Computed values

Cs₇Sn₇SbSe₁₂ [R3, #146] | HSE06 | calculated energy gap: 1.9 eV
double perovskite LiLa₂RuO₆ | HSE06 | calculated energy gap: 2.5 eV
Sc2MnFeIr2Al2 [P-4m2] | HSE06 | calculated energy gap: 0.0 eV
FeCoNi₃ [Cm, #8] | r²SCAN | calculated energy gap: 0.0 eV